{"formula": "alpha-NaFeO2-type KBiSe2", "case": "electron carriers", "xc": "r2SCAN + SOC", "remark": "The undoped crystal's own electrons and holes change the coefficient by 10 μV/K or more up to 10¹⁸ per cm³ at 900 K, and the second set's often at heavier doping and lower temperature too. Those values hang on the gap, and on giving electrons and holes the same relaxation time. r2SCAN usually makes a gap too narrow. HSE06 gives these bands a gap of 1.17 eV", "highest power factor over relaxation time (300 K) [×10¹⁰ W/(m K² s)]": 3.4, "highest power factor over relaxation time (600 K) [×10¹⁰ W/(m K² s)]": 9.5, "highest power factor over relaxation time (900 K) [×10¹⁰ W/(m K² s)]": 15}
{"formula": "anti-Ruddlesden–Popper Ca4As2O", "sg": "I4/mmm", "case": "holes", "xc": "r2SCAN + SOC", "highest power factor over relaxation time (with a coefficient of at least 100 microvolt per K, 600 K) [×10¹⁰ W/(m K² s)]": 19}
{"formula": "chalcopyrite CuBS2", "case": "electron carriers", "xc": "r2SCAN + SOC", "highest power factor over relaxation time (with a coefficient of at least 100 microvolt per K, 300 K) [×10¹⁰ W/(m K² s)]": 3.0, "highest power factor over relaxation time (with a coefficient of at least 100 microvolt per K, 600 K) [×10¹⁰ W/(m K² s)]": 34}
{"formula": "La3GaO6", "sg": "Cmc2_1, No. 36", "case": "electron carriers", "xc": "HSE06 + SOC", "highest power factor over relaxation time (300 K) [×10¹⁰ W/(m K² s)]": 2.9, "highest power factor over relaxation time (600 K) [×10¹⁰ W/(m K² s)]": 7.1, "highest power factor over relaxation time (900 K) [×10¹⁰ W/(m K² s)]": 11}